potassium triniobate (P2₁/c) was studied in r²SCAN, where its total magnetic moment per formula unit equals 0.00 μB.
CoScGe₃ (Cmmm) was studied in r²SCAN, where its total magnetic moment equals 0.00 μB per formula unit.
TiBa₃O₅ (I4/mcm) was studied in r²SCAN, where its magnetic moment per formula unit equals 0.00 μB.
Within r²SCAN, RuZrCaSrO₆ (I4̄) (remark: another spin order may be lower) is found to have a total magnetic moment of 2.0 μB per formula unit.
Within r²SCAN, CaCdTeO5 (C2) is found to have a net magnetic moment of 0.00 μB per formula unit.
Within r²SCAN+U, TaRhCrO₆ (P4₂nm) is found to have a total spin moment of 2.00 μB per formula unit.
CoCl2 (P-3m1) was studied in DFT-LDA (remark: other calculations of this phase find no net moment), where its magnetic moment equals 3.0 μB per formula unit.
ScFeGe (I4/mmm) was studied in r²SCAN (remark: other calculations of this phase find no net moment), where its total magnetic moment per formula unit equals 0.51 μB.
Zn₈Mn₄Gd (I4/mmm) was studied in PBE+U (remark: another spin order may be lower), where its net moment m per formula unit equals 4.00 μ_B.
Within r²SCAN+rVV10, WGaLuO₆ (P312) is found to have a magnetic moment of 0.00 μB/formula unit.
VTiMn₂O₆ (P1) was studied in r²SCAN+U, where its total spin moment equals 0.00 μB per formula unit.
Within TASK, VSTe (P3m1) (remark: other calculations of this phase find no net moment) is found to have a total spin moment of 1.43 μB/formula unit.
RuSnSr₂O₆ (I4/m) was studied in GGA-PBEsol (remark: another spin order may be lower), where its total magnetic moment equals 2.0 μB/formula unit.
Mn₅V₃ (Cmmm) was studied in r²SCAN, where its total magnetic moment per formula unit equals 4.99 μB.
Within r²SCAN, B2 HgMn is found to have a total magnetic moment of 0.00 μB per formula unit.
Within HSEsol, AlGaSb₂ (R3m) is found to have a net magnetic moment of 0.00 μB per formula unit.